First-principles data

Task: estimate the PET-OMAD-S+D3(BJ) (machine-learned potential) result for Ca2BeSbBi in Cmc21.
Answer: cell volume 497.2 Å³ and number of formula units Z 4

Task: estimate the MACE-MPA-0+D3(BJ) (machine-learned potential) result for H₂Sb₂TiO₆ in P3̄m1.
Answer: cell volume (Z = 1) 169.9 Å³ and volume per atom 15.44 Å³

Task: estimate the DFT (r2SCAN) result for YReSi in Pnma.
Answer: cell volume (Z = 4) 222.5 Å³

Q: What does r²SCAN+rVV10 give for Fr₂KTaTe₄ in I4̄2m?
A: The cell volume (16 atoms) is 723.8 Å³ and the volume per atom is 45.24 Å³.

Q: What does DFT-PBEsol give for Pd₂Co₃ in R3̄m?
A: The cell volume (hexagonal axes) is 184.4 Å³ and the number of formula units Z is 3.

Task: estimate the DFT (r2SCAN) result for TiNb₆V in Cmmm.
Answer: cell volume (Z = 2) 280.3 Å³

Task: estimate the DFT (r2SCAN) result for K₂Ga₂As₂O₇ in Imm2.
Answer: cell volume 467.5 Å³ and number of formula units Z 2

Q: What does PBE+D3(BJ) give for rock-salt ZnS in Fm-3m?
A: The cell volume (Z = 4) is 127.7 Å³.